First-principles data

r²SCAN, against HSE06's band edges gives the Be_i defect in Ta3LuO9 (P21/m) a deepest defect transition level, from the nearer of the VBM and CBM of 0.30 eV.

r²SCAN, against HSE06's band edges predicts that the Cu_i defect in B1 ZnO has a deepest defect transition level, from the nearer of the VBM and CBM of 1.02 eV.

r²SCAN+rVV10, against HSE06's band edges gives As on Se's site in Sb8Se9S3 (P-1) a deepest defect transition level, from the nearer of the VBM and CBM of 0.64 eV, a position of the defect's donor level below E_CBM of 0.85 eV, an acceptor ionization energy ΔE_A from the valence band edge of 0.64 eV, a defect capture barrier E_b (classical) of 0.59 eV and a photon energy at the acceptor emission maximum of 0.86 eV.

r²SCAN+rVV10, against HSE06's band edges gives Ti on Ag's site in Ag2HgGeTe3S (Cm) a deepest defect transition level, from the nearer of the VBM and CBM of 0.37 eV, a defect-related photoluminescence (PL) peak energy of 0.22 eV and a defect capture barrier E_b (classical) of 0.07 eV.